{"formula": "CdZn3S2Se2", "sg": "R3m", "xc": "AM05+U", "volume of the unit cell (hexagonal axes, 24 atoms) [Å³]": 526.6}
{"formula": "RbKHgO2", "sg": "I4mm, tetragonal", "xc": "PET-MAD-S 1.6 (machine-learned potential)", "volume of the unit cell [Å³]": 229.3, "number of atoms in the cell": 10, "volume per atom [Å³]": 22.93}
{"formula": "tungsten mononitride", "sg": "P63mc, hexagonal", "xc": "PET-OMAD-S (machine-learned potential)", "unit-cell volume (Z = 2) [Å³]": 45.97}
{"formula": "Zr2TiPtSe8", "sg": "P2/m, monoclinic", "xc": "rev-vdW-DF2", "unit-cell volume [Å³]": 279.0, "number of atoms in the cell": 12}
{"formula": "dicopper antimonide", "sg": "P4/nmm, tetragonal", "xc": "optB88-vdW", "unit cell volume [Å³]": 100.7, "number of formula units Z": 2}
{"formula": "ordered MoTe1.5Se0.5", "sg": "P-6m2, hexagonal", "xc": "r2SCAN+rVV10", "cell volume (12 atoms) [Å³]": 291.8, "volume per atom [Å³]": 24.32}
{"formula": "CaTiS3", "sg": "Pm-3m", "xc": "SevenNet-l3i5 (machine-learned potential)", "cell volume V (Z = 1) [Å³]": 107.7}
{"formula": "pentamagnesium digallide", "sg": "Ibam, orthorhombic", "xc": "r²SCAN", "unit cell volume [Å³]": 564.2, "number of formula units Z": 4}